When amorphous Ge16Si24Se16S44 is calculated with r2SCAN+rVV10 (remark: a learned potential made the glass), the vibrational specific heat (harmonic, T = 100 K) is 0.275 kJ/(kg K), the vibrational specific heat (harmonic, T = 150 K) is 0.358 kJ/(kg K), the vibrational specific heat (harmonic, T = 200 K) is 0.414 kJ/(kg K), the vibrational specific heat (harmonic, T = 250 K) is 0.451 kJ/(kg K), the vibrational specific heat (harmonic, T = 300 K) is 0.476 kJ/(kg K) and the vibrational specific heat (harmonic, T = 400 K) is 0.506 kJ/(kg K).
We ran r2SCAN+rVV10 on amorphous 56SnO2·29.7ZnO·14.3In2O3 (remark: a learned potential made the glass) and found that its vibrational specific heat (harmonic, T = 500 K) is 0.453 kJ/(kg K) and its vibrational specific heat (harmonic, T = 600 K) is 0.467 kJ/(kg K).
We ran r2SCAN+rVV10 on amorphous 66SiO2·34CaO (remark: a learned potential made the glass) and found that its vibrational specific heat (harmonic, T = 500 K) is 0.924 kJ/(kg K) and its vibrational specific heat (harmonic, T = 600 K) is 0.975 kJ/(kg K).
When Co75Fe12P13 glass is calculated with r2SCAN meta-GGA (remark: a learned potential made the glass; some cells are partly ordered), the vibrational specific heat (harmonic, T = 100 K) is 0.237 kJ/(kg K), the vibrational specific heat (harmonic, T = 150 K) is 0.325 kJ/(kg K), the vibrational specific heat (harmonic, T = 200 K) is 0.372 kJ/(kg K), the vibrational specific heat (harmonic, T = 250 K) is 0.398 kJ/(kg K), the vibrational specific heat (harmonic, T = 300 K) is 0.414 kJ/(kg K) and the vibrational specific heat (harmonic, T = 400 K) is 0.430 kJ/(kg K).
We ran r2SCAN meta-GGA on Fe59Hf9B32 glass (remark: a learned potential made the glass) and found that its vibrational specific heat (harmonic, T = 500 K) is 0.439 kJ/(kg K) and its vibrational specific heat (harmonic, T = 600 K) is 0.449 kJ/(kg K).
We ran r2SCAN+rVV10 on amorphous Ge32Te20S48 (remark: a learned potential made the glass) and found that its vibrational specific heat (harmonic, T = 500 K) is 0.375 kJ/(kg K) and its vibrational specific heat (harmonic, T = 600 K) is 0.379 kJ/(kg K).
When Fe56Hf18Ta10Si16 glass is calculated with r2SCAN meta-GGA (remark: a learned potential made the glass), the vibrational specific heat (harmonic, T = 500 K) is 0.281 kJ/(kg K) and the vibrational specific heat (harmonic, T = 600 K) is 0.284 kJ/(kg K).
We ran r2SCAN+rVV10 on amorphous 69.1SiO2·23.5B2O3·7.4CaO (remark: a learned potential made the glass; the cells have voids) and found that its vibrational specific heat (harmonic, T = 100 K) is 0.291 kJ/(kg K), its vibrational specific heat (harmonic, T = 150 K) is 0.440 kJ/(kg K), its vibrational specific heat (harmonic, T = 200 K) is 0.569 kJ/(kg K), its vibrational specific heat (harmonic, T = 250 K) is 0.680 kJ/(kg K), its vibrational specific heat (harmonic, T = 300 K) is 0.775 kJ/(kg K) and its vibrational specific heat (harmonic, T = 400 K) is 0.926 kJ/(kg K).